Formula	Space group	Case	expt.	Functional	Remark	Result
tetragonal CoTl3Br5	I4/mcm, no. 140	-	-	r2SCAN+U+rVV10	-	cell volume per atom 30.8 Å^3/atom
monoclinic NdP5	P2_1/m, no. 11	600 K	-	r2SCAN meta-GGA	-	median velocity of phonons carrying heat along the best-conducting direction 2.1 km/s; median lifetime of the phonons responsible for heat conduction along the easiest heat-flow direction 7.7 ps
trigonal tin ditelluride	P-3m1, no. 164	-	-	r2SCAN+rVV10	-	formation energy -0.14 eV atom⁻¹
triclinic WLi4O5	P-1, no. 2	oxygen-site vacancy, 2i Wyckoff site with reduced coordinates (0.28, 0.01, 0.25)	-	r2SCAN with HSE06 band edges	further charges may be stable	double donor level (+1/+2) above E_v 3.77 eV; double donor level (+1/+2) below E_c 1.29 eV; donor level (0/+1) above E_v 4.31 eV; donor level (0/+1) below E_c 0.75 eV
orthorhombic Fe3NiO6	Cmmm, no. 65	-1.5% [001] uniaxial strain	-	HSE06 hybrid DFT	-	D(E) averaged from about 0.2 eV below to about 0.2 eV above E_F 0.091 states/eV per atom; near-E_F spin polarization -59.76 %; highest spin magnetic moment among all atomic sites 4.105 μ_B; strain energy per atom 2.264 meV atom⁻¹; uniaxial normal stress (compression negative) -4.612 GPa
monoclinic ZnAu4Ti	C2/m, no. 12	-	-	r2SCAN meta-GGA	-	dip position in the reflection spectrum 460 nm; reflectance at the dip minimum 46 %
B1 cerium nitride	-	-	-	r2SCAN meta-GGA	-	ε″ (interband, 0.5 eV) 19; ε″ (interband, 0.75 eV) 12; ε″ (interband, 1 eV) 10; ε″ (interband, 1.25 eV) 7.5; ε″ (interband, 1.5 eV) 5.1; ε″ (interband, 2 eV) 3.3
tetragonal Mo5Nb4Ti	P4/mmm, no. 123	-	-	r2SCAN meta-GGA	metallic, and in good metals electrons carry most of the heat	B/G 3.78; longitudinal elastic wave velocity (v_l) 5.66 km/s; transverse elastic wave velocity v_t 2.50 km/s; average sound velocity 2.82 km/s; characteristic Debye temperature Θ 330 K; κ_min 0.92 W/m·K
SrPbSe2	R-3m	neutral Cu interstitial, 28-atom cell, from the pure elements	-	HSE06 hybrid DFT	doubtful: it includes the strain energy of another functional's geometry	defect formation energy 2.01 eV
L12 ZrAl3	Pm-3m	-	-	DFT-LDA	-	lowest optical phonon frequency at Γ (imaginary shown as negative) 216.3 1/cm
orthorhombic SnNi5	Cmmm, no. 65	-	-	OFR2	doubtful: it includes the strain energy of another functional's geometry	formation energy -0.07 eV atom⁻¹
cinnabar mercury telluride	-	-	HgTe (phase not stated): band gap = 0.0 eV (zero-gap material)	HSE06 hybrid DFT	-	calculated band gap 0.80 eV
tetragonal Ni2TiSc	P4/mmm, no. 123	-	-	DFT (PBEsol)	-	cell volume per atom 14.3 Å^3/atom
YInF6	Fm-3m	-	-	r2SCAN + spin-orbit coupling	-	SOC-induced split-off energy of the valence band 0.032 eV; hole-band spin splitting 0.00 meV; VB spin-splitting coefficient α 0.00 eV Å; conduction-band spin splitting Δ_c 0.00 meV; conduction-band spin-splitting coefficient α 0.00 eV Å
monoclinic La6AsSe3S2	C2/m, no. 12	-	-	r2SCAN+rVV10	-	small-sphere absorption in water over the 400–700 nm range 21 μm²/μm³; small-sphere absorption in water over the 700–1350 nm range 26 μm²/μm³
tetragonal CuPd2Hf	I4/mmm, no. 139	-	-	r2SCAN meta-GGA	-	D(E) averaged from about 0.2 eV below to about 0.2 eV above E_F 0.361 states/eV per atom; mean magnitude of the group velocity on the Fermi surface 5.621 10⁵ m/s